{"formula": "Sr2Ag5Ga5", "sg": "Pmmm", "xc": "r2SCAN", "energy above hull [meV/atom]": 51, "cohesive energy [eV/atom]": 2.96, "states at Fermi level [per eV per atom]": 0.35, "unenhanced Sommerfeld coefficient [mJ/(mol K²)]": 9.8, "density [g/cm³]": 7.25}
{"formula": "tetragonal SrPdCuAs2 (strontium palladium copper arsenide)", "sg": "P4/nmm", "xc": "r2SCAN", "energy above hull [meV/atom]": 12, "cohesive energy [eV/atom]": 3.83, "states at Fermi level [per eV per atom]": 0.28, "unenhanced Sommerfeld coefficient [mJ/(mol K²)]": 3.30, "density [g/cm³]": 6.95}
{"formula": "orthorhombic LiLa4NiO8 (lithium lanthanum nickel oxide)", "sg": "Cmmm", "xc": "harmonic phonons (r2SCAN+U, with PBEsol+U's Born charges)", "ratio of the lowest phonon gap's upper edge to its lower (1 if there is no gap) by r2SCAN+U": 1, "zero-point energy by r2SCAN+U [meV per atom]": 55.1, "vibrational entropy at 298 K by r2SCAN+U [J/(mol K)]": 329, "harmonic heat capacity at 298 K by r2SCAN+U [J/(mol K)]": 287}
{"formula": "YFe2", "sg": "I41/amd", "xc": "r2SCAN", "energy above hull [meV/atom]": 55, "cohesive energy [eV/atom]": 4.44, "states at Fermi level [per eV per atom]": 0.74, "unenhanced Sommerfeld coefficient [mJ/(mol K²)]": 5.25, "density [g/cm³]": 6.68}
{"formula": "monoclinic Y6Ge3TeSe2", "sg": "C2/m", "xc": "r2SCAN+rVV10", "energy above hull [meV/atom]": 24, "cohesive energy [eV/atom]": 5.41, "states at Fermi level [per eV per atom]": 0.12, "unenhanced Sommerfeld coefficient [mJ/(mol K²)]": 3.5, "density [g/cm³]": 5.58, "formation energy with spin-orbit coupling [eV/atom]": -1.560}
{"formula": "tetragonal LaCoSb (lanthanum cobalt antimonide)", "sg": "I4_1md", "xc": "PBEsol+DMFT", "electronic heat capacity coefficient γ [mJ/(mol K²)]": 15.105}
{"formula": "Mo5Pt3", "sg": "Cmmm", "xc": "r2SCAN", "energy above hull [meV/atom]": 63, "cohesive energy [eV/atom]": 5.85, "states at Fermi level [per eV per atom]": 0.66, "unenhanced Sommerfeld coefficient [mJ/(mol K²)]": 12.56, "density [g/cm³]": 14.48, "formation energy with spin-orbit coupling [eV/atom]": -0.197}
{"formula": "monoclinic Sc6PS2", "sg": "C2/m", "xc": "r2SCAN", "energy above hull [meV/atom]": 73, "cohesive energy [eV/atom]": 4.99, "states at Fermi level [per eV per atom]": 0.57, "unenhanced Sommerfeld coefficient [mJ/(mol K²)]": 12.15, "density [g/cm³]": 3.18}
{"formula": "hexagonal Sc4AuZnC2 (scandium gold zinc carbide)", "sg": "P-6m2", "xc": "r2SCAN", "energy above hull [meV/atom]": 92, "cohesive energy [eV/atom]": 5.11, "states at Fermi level [per eV per atom]": 0.36, "unenhanced Sommerfeld coefficient [mJ/(mol K²)]": 6.72, "density [g/cm³]": 5.71, "formation energy with spin-orbit coupling [eV/atom]": -0.577}
{"formula": "CoFe7B4", "sg": "Amm2", "case": "at 9 GPa", "xc": "PBEsol+DMFT", "electronic heat capacity coefficient γ [mJ/(mol K²)]": 127.9}
{"formula": "triclinic ZnNi9O10 (zinc nickel oxide)", "sg": "P-1", "xc": "r2SCAN+U", "isochoric heat capacity (50 K) [J/(mol K)]": 34, "isochoric heat capacity (100 K) [J/(mol K)]": 148, "isochoric heat capacity (200 K) [J/(mol K)]": 326, "isochoric heat capacity (298 K) [J/(mol K)]": 404, "isochoric heat capacity (600 K) [J/(mol K)]": 472, "isochoric heat capacity (1000 K) [J/(mol K)]": 488}
{"formula": "tetragonal intermetallic CoNi3Pt12", "sg": "P4/mmm", "xc": "r2SCAN", "energy above hull [meV/atom]": 10, "cohesive energy [eV/atom]": 5.53, "unenhanced Sommerfeld coefficient [mJ/(mol K²)]": 43.7, "density [g/cm³]": 18.59, "formation energy with spin-orbit coupling [eV/atom]": -0.088}
{"formula": "AuCd-type MoPt", "xc": "r2SCAN", "lowest optical phonon at the zone centre (negative if imaginary) [cm⁻¹]": 95.51, "mean linear thermal expansion coefficient at 300 K [10⁻⁶/K]": 6.749, "mean Grüneisen parameter at 300 K": 2.284, "heat capacity at constant pressure at 300 K [J/(mol K)]": 48.78, "entropy at 298.15 K [J/(mol K)]": 66.16}
{"formula": "orthorhombic intermetallic VAl", "sg": "Cmmm", "xc": "r2SCAN", "cohesive energy [eV/atom]": 4.44, "states at Fermi level [per eV per atom]": 0.37, "unenhanced Sommerfeld coefficient [mJ/(mol K²)]": 1.74, "density [g/cm³]": 4.45}
{"formula": "tetragonal Sr2GdCu2IrO8", "sg": "P4/mmm", "xc": "r2SCAN", "energy above hull [meV/atom]": 48, "cohesive energy [eV/atom]": 5.23, "states at Fermi level [per eV per atom]": 0.33, "unenhanced Sommerfeld coefficient [mJ/(mol K²)]": 10.9, "density [g/cm³]": 7.56, "formation energy with spin-orbit coupling [eV/atom]": -2.013}
{"formula": "Cr3GeC", "sg": "Cmcm", "case": "double counting: fixed, bands: pbesol, kelvin: 600", "xc": "PBEsol+DMFT at 600 K with a fixed double counting", "magnetic ions' share of the states at the poorer edge of the gap by DMFT, taken as 0 if there is no gap or a wide band sets it [%]": 0.00, "electronic heat capacity coefficient by DMFT [mJ/(mol K²)]": 32.5}
{"formula": "Ag2NiAl4", "sg": "R-3m", "xc": "PBEsol+DMFT", "electronic heat capacity coefficient γ [mJ/(mol K²)]": 4.648}
{"formula": "monoclinic RbMnF4·H2O", "sg": "C2/c", "xc": "r2SCAN+U", "vibrational entropy (50 K) [J/(mol K)]": 27.0, "vibrational entropy (100 K) [J/(mol K)]": 72.9, "vibrational entropy (200 K) [J/(mol K)]": 151.2, "vibrational entropy (298 K) [J/(mol K)]": 212.4, "vibrational entropy (600 K) [J/(mol K)]": 336.6, "vibrational entropy (1000 K) [J/(mol K)]": 437.4}
{"formula": "cubic intermetallic ScAu2Sn", "sg": "Fm-3m", "xc": "r2SCAN", "energy above hull [meV/atom]": 108, "cohesive energy [eV/atom]": 4.11, "states at Fermi level [per eV per atom]": 0.33, "unenhanced Sommerfeld coefficient [mJ/(mol K²)]": 3.12, "density [g/cm³]": 11.81, "formation energy with spin-orbit coupling [eV/atom]": -0.577}
{"formula": "tetragonal Ca3Ta2O8 (calcium tantalum oxide)", "sg": "I4_1/a", "xc": "r2SCAN", "isochoric heat capacity (50 K) [J/(mol K)]": 38, "isochoric heat capacity (100 K) [J/(mol K)]": 108, "isochoric heat capacity (200 K) [J/(mol K)]": 203, "isochoric heat capacity (298 K) [J/(mol K)]": 251, "isochoric heat capacity (600 K) [J/(mol K)]": 302, "isochoric heat capacity (1000 K) [J/(mol K)]": 316}
{"formula": "rhombohedral NaCeSe2 (sodium cerium selenide)", "sg": "R-3m", "xc": "r2SCAN+rVV10", "isochoric heat capacity (50 K) [J/(mol K)]": 40.0, "isochoric heat capacity (100 K) [J/(mol K)]": 76.0, "isochoric heat capacity (200 K) [J/(mol K)]": 92.8, "isochoric heat capacity (298 K) [J/(mol K)]": 96.4, "isochoric heat capacity (600 K) [J/(mol K)]": 98.8, "isochoric heat capacity (1000 K) [J/(mol K)]": 99.6}
{"formula": "hexagonal Ti3C2As", "sg": "P6_3/mmc", "xc": "r2SCAN", "energy above hull [meV/atom]": 0.0, "cohesive energy [eV/atom]": 6.37, "states at Fermi level [per eV per atom]": 0.57, "unenhanced Sommerfeld coefficient [mJ/(mol K²)]": 8.10, "density [g/cm³]": 5.51}
{"formula": "monoclinic LaMnOSe2", "sg": "C2/m", "xc": "r2SCAN", "vibrational entropy (50 K) [J/(mol K)]": 17.5, "vibrational entropy (100 K) [J/(mol K)]": 57.0, "vibrational entropy (200 K) [J/(mol K)]": 121.5, "vibrational entropy (298 K) [J/(mol K)]": 166.0, "vibrational entropy (600 K) [J/(mol K)]": 249.5, "vibrational entropy (1000 K) [J/(mol K)]": 312.5}
{"formula": "orthorhombic AgCuO2 (silver copper oxide)", "sg": "Pmmm", "xc": "PBEsol+DMFT", "electronic heat capacity coefficient γ [mJ/(mol K²)]": 11.912}
{"formula": "SrCrAmNbO6", "sg": "F-43m", "xc": "r2SCAN+U", "energy above hull [meV/atom]": 21, "states at Fermi level [per eV per atom]": 0.08, "unenhanced Sommerfeld coefficient [mJ/(mol K²)]": 1.9, "density [g/cm³]": 7.71, "formation energy with spin-orbit coupling [eV/atom]": -3.039}
{"formula": "trigonal ordered LaPtSb0.5P0.5", "sg": "P3m1", "xc": "r2SCAN", "energy above hull [meV/atom]": 57, "cohesive energy [eV/atom]": 5.58, "states at Fermi level [per eV per atom]": 0.34, "unenhanced Sommerfeld coefficient [mJ/(mol K²)]": 2.43, "density [g/cm³]": 9.65, "formation energy with spin-orbit coupling [eV/atom]": -1.369}
{"formula": "tetragonal intermetallic URh6Pb", "sg": "P4/mmm", "xc": "r2SCAN", "energy above hull [meV/atom]": 0.0, "cohesive energy [eV/atom]": 5.50, "states at Fermi level [per eV per atom]": 0.78, "unenhanced Sommerfeld coefficient [mJ/(mol K²)]": 14.72, "density [g/cm³]": 13.87, "formation energy with spin-orbit coupling [eV/atom]": -0.409}
{"formula": "monoclinic intermetallic Mg4Pd3Au2", "sg": "C2/m", "xc": "r2SCAN", "energy above hull [meV/atom]": 51, "cohesive energy [eV/atom]": 3.49, "states at Fermi level [per eV per atom]": 0.27, "unenhanced Sommerfeld coefficient [mJ/(mol K²)]": 5.76, "density [g/cm³]": 9.16, "formation energy with spin-orbit coupling [eV/atom]": -0.608}
{"formula": "TiW", "sg": "Amm2", "xc": "r2SCAN", "vibrational entropy (50 K) [J/(mol K)]": 4.8, "vibrational entropy (100 K) [J/(mol K)]": 19.2, "vibrational entropy (200 K) [J/(mol K)]": 45.4, "vibrational entropy (298 K) [J/(mol K)]": 63.4, "vibrational entropy (600 K) [J/(mol K)]": 97.2, "vibrational entropy (1000 K) [J/(mol K)]": 122.4}
{"formula": "tetragonal LaRhP (lanthanum rhodium phosphide)", "sg": "I4_1md", "xc": "r2SCAN", "energy above hull [meV/atom]": 0.0, "cohesive energy [eV/atom]": 5.65, "states at Fermi level [per eV per atom]": 0.50, "unenhanced Sommerfeld coefficient [mJ/(mol K²)]": 3.54, "density [g/cm³]": 7.35}
{"formula": "MgTi2Nb", "sg": "P4/mmm", "case": "(110) surface, 4.7 Å film", "xc": "PBEsol+DMFT", "remark": "doubtful: the k-mesh, or the interpolation on it, may be too coarse", "electronic heat capacity coefficient γ [mJ/(mol K²)]": 24.908}
{"formula": "trigonal WTi2O6 (tungsten titanium oxide)", "sg": "P-31m", "case": "(10-10) facet, 4.3 Å film", "xc": "PBEsol+DMFT", "electronic heat capacity coefficient γ [mJ/(mol K²)]": 39.906}